Calculated properties

Compound; Space group; Method; Cell volume (hexagonal axes, Z = 3) [Å³]
scandium nitride (Sc₈N₅); #166; r2SCAN meta-GGA; 567.5